We ran r2SCAN meta-GGA on Sr2YRh4Sb3 (strontium yttrium rhodium antimonide) (P-4m2) and found that its cell volume per atom is 22.5 Å³ per atom.
We ran r2SCAN meta-GGA on the Nb-Mo-Pt compound Nb6MoPt (Pm-3) and found that its electric field gradient V_zz at Nb is 10.3 ×10²¹ V/m², its EFG asymmetry parameter η at the Nb site is 0.33, its absolute value of the nuclear quadrupole coupling constant of niobium is 79.4 MHz, its highest Nb NQR frequency is 13.1 MHz, its electric field gradient V_zz at Mo is 0.00 ×10²¹ V/m² and its electric field gradient V_zz at Pt is 0.00 ×10²¹ V/m².
We ran r2SCAN+rVV10 on Na2SnS3·7H2O (P-1) and found that its O–H nearest-neighbor distance is 0.97 angstrom, its H–S nearest-neighbor distance is 2.23 angstrom, its Na–O nearest-neighbor distance is 2.32 angstrom and its Sn–S nearest-neighbor distance is 2.33 angstrom.
We ran r2SCAN+U on TiNaSi2O6 (P-1) and found that its rms atomic displacement of sodium per Cartesian direction at 0 K is 0.066 angstrom, its rms atomic displacement of titanium per Cartesian direction at 0 K is 0.039 angstrom, its rms atomic displacement of silicon per Cartesian direction at 0 K is 0.040 angstrom and its rms atomic displacement of oxygen per Cartesian direction at 0 K is 0.056 angstrom.
We ran r2SCAN meta-GGA on Ca2Ir3Ge5 (Ibam) and found that its resistivity–mean free path product along the worst axis is 30.6 ×10⁻¹⁶ Ω m².
When Ba2YTaO6 (I4/m) is calculated with Boltzmann equation in r2SCAN, the off-diagonal fraction κ_OD/κ_L at 300 K (BTE, r2SCAN) is 20.39 %, the max/min LTC anisotropy at 300 K (DFT-r2SCAN + BTE) is 1.05, the lattice thermal conductivity along the least conductive direction at 300 K (BTE, r2SCAN) is 2.10 W/(m K), the r2SCAN BTE mode-averaged phonon linewidth normalized by frequency at 300 K is 4.36 % and the isotropic average of the lattice thermal conductivity at 300 K at the r2SCAN level is 2.13 W/(m K).
When IrBiSb (P21/c) is calculated with r2SCAN meta-GGA, the density of states at the Fermi level is 0.14 per eV per atom.
We ran r2SCAN+U on SrNiIrO6 (strontium nickel iridium oxide) (P312) and found that its bulk modulus divided by modulus of rigidity is 2.32, its longitudinal sound velocity is 5.36 km/s, its transverse acoustic velocity is 2.81 km/s, its average sound speed v_avg is 3.14 km/s, its Debye temperature θ_D is 396 K and its minimum lattice thermal conductivity κ_min is 1.1 W/(m K).
We ran r2SCAN, on the structure from r2SCAN+rVV10, of the electrons alone, at long wavelengths on ScSbTe3 (Pnma) and found that its index of refraction computed with r²SCAN is 3.582 and its r2SCAN birefringence is 0.351.
When ZnBe2S3 (zinc beryllium sulfide) (Fdd2) is calculated with r2SCAN meta-GGA, the position of the strongest Raman peak is 323 1/cm, the area percentage of the strongest Raman peak is 19, the Raman efficiency of the strongest peak is 43 ×10⁻⁹ per cm per sr, the total Raman efficiency S_tot is 230 ×10⁻⁹ per cm per sr and the average ion-clamped dielectric constant is 5.14.
When the Mg-Rh-Au compound MgRhAu (Cm) is calculated with r2SCAN meta-GGA, the elastic constant C46 is -3.1 GPa.
We ran r2SCAN with HSE06 band edges on FeNb on amorphous ZrO2 (remark: a learned potential made the glass; doubtful) and found that its Φ_Bp is 3.924 eV.
We ran r2SCAN+U shifted to the HSE06 gap on FeP2O7 (C2/m) and found that its refractive index at 589 nm at 12° to the c axis is 1.76, its refractive index n_b at 589 nm is 1.89 and its RI at 589 nm (vibration direction 42° from a) is 2.46.
When amorphous S-Ge-Te (21 at.% Ge and 14 at.% Te, balance S) is calculated with r2SCAN+rVV10 (remark: a learned potential made the glass), the density ρ is 3.08 g/cm³.
We ran r2SCAN+rVV10 on Sr4SiP4 (P4_2/nmc) (at a temperature of 600 K) and found that its lattice thermal conductivity κ_L is 2.1 W/(m K), its phonon thermal conductivity of the isotopically pure crystal is 2.1 W/(m K), its lattice thermal conductivity at a grain size of 100 nm is 1.4 W/(m K), its phonon thermal diffusivity is 1.4 mm²/s, its isochoric heat capacity per unit volume is 1.53 MJ/(m³ K) and its heat-capacity-weighted anharmonic phonon linewidth as a percentage of frequency is 4.6.
We ran HISS on Ni10SnSb (nickel tin antimonide) (C2/m) and found that its average DOS within approximately ±0.4 eV of the Fermi level is 0.598 states/eV per atom and its ΔH_mix relative to Ni5Sb (Cmmm) and Ni5Sn (Cmmm) is 150.6 meV/atom.
When the Au-Zn-Ga compound Au6Zn12Ga (R-3) is calculated with r2SCAN meta-GGA, the density of states at the Fermi level is 0.23 per eV per atom.
When AuCuGa2O4 (gold copper gallium oxide) (P-6m2) is calculated with HSE06 hybrid DFT, the frequency of the lowest Γ-point optical mode (negative values denote imaginary frequencies) is 50.54 1/cm.
When SnAg2TeO6 (C2/m) is calculated with r2SCAN shifted to the HSE06 gap, the calculated onset energy in excess of the band gap E_g is 0.86 eV, the lowest photon energy with direct absorption coefficient α_dir ≥ 10 μm⁻¹ is 2.54 eV, the direct-transition absorption coefficient α(589 nm) is 4.5 per μm and the photovoltaic efficiency limit of a 0.5 μm film from direct optical transitions is 13.1 %.
We ran r2SCAN+D3(BJ) on HfSSe (P3m1) (remark: without LO-TO splitting) and found that its highest Γ-point phonon frequency is 322 1/cm.
We ran HSE06 hybrid DFT on the F(i)-V(Ga) complex in GaN (gallium nitride) (remark: v_Ga–F_i(0) can rearrange into a lower defect; v_Ga–F_i can rearrange into a lower defect; F_i can rearrange into a lower defect) and found that its E_bind (V(Ga)^• + F(i)′ -> (V(Ga)-F(i))^×, positive = bound) is 2.93 eV.
When the Ni-Pd-Al compound NiPd3Al4 (P4/mmm) is calculated with r2SCAN meta-GGA, the calculated electronic band gap is 0.00 eV.
We ran mBEEF on La4PdSeS2 (P2/m) and found that its average DOS within approximately ±0.4 eV of the Fermi level is 0.640 states/eV per atom.
We ran HSE06 + SOC on electrons in Ag2AsPSe4 (P1) and found that its max. power factor/τ (T = 300 K) is 15 ×10¹⁰ W/(m K² s), its max. power factor/τ (T = 600 K) is 38 ×10¹⁰ W/(m K² s) and its max. power factor/τ (T = 900 K) is 52 ×10¹⁰ W/(m K² s).
We ran r2SCAN+rVV10 shifted to the HSE06 gap on Rb2CuTaSe4 (rubidium copper tantalum selenide) (Fddd) and found that its n_∞ is 2.24, its optical dielectric constant is 5.01, its n(589 nm) is 2.40, its Δn (long-wavelength limit) is 0.178, its birefringence (λ = 589 nm) is 0.232 and its Abbe number V_d is 9.3.
We ran r2SCAN meta-GGA on the Mn-W-Al compound Mn2WAl (Fm-3m) and found that its wavelength of the reflectance dip is 500 nm and its dip reflectance is 43 %.
When Cu(i) in SnMg2GeN4 (Pmn2_1) is calculated with a hydrogen-like model (on r2SCAN's band mass) (remark: a hydrogen-like estimate), the donor ionisation energy (E_C − E_D) is 0.03 eV.
When Li3PTeSe3 (Cm) (under biaxial strain of +1.5% in the (100) plane) is calculated with r2SCAN meta-GGA, the frequency of the lowest Γ-point optical mode (negative values denote imaginary frequencies) is 47.24 1/cm, the mean clamped-ion dielectric constant is 5.095 and the n_∞ (orientational average) is 2.257.
When Li2AcInS4 (lithium actinium indium sulfide) (I-42m) is calculated with r2SCAN meta-GGA, the n(In 5s) per atom summed over filled states is 0.9, the occupied In 5s band centre relative to the VBM is -6.11 eV, the n(In 5p) per atom summed over filled states is 1.6, the n(Ac 6d) per atom summed over filled states is 1.7, the n(Ac 5f) per atom summed over filled states is 0.5 and the occupied Ac 5f band centre relative to the VBM is -2.91 eV.
When BiSr2BaLi3Sb2 (Amm2) is calculated with r2SCAN + SOC, the valence-band spin splitting is 0.00 meV, the linear spin-splitting coefficient for holes is 0.08 eV Å and the spin-splitting energy ΔE (CB) is 0.00 meV.
We ran r2SCAN meta-GGA on the Ba-Pd-Au compound Ba8PdAu4 (R-3m) and found that its luminous transmittance T_lum for a 10 nm thin film is 54 %, its hyperbolic window width is 0.00 eV and its mean imaginary part of the interband dielectric function from 800 to 2500 nm is 26.
We ran r2SCAN meta-GGA on the (001) surface of Mg4Pt3Au (P4/mmm) (ending in half a plane of Au over Mg) and found that its WF is 4.33 eV.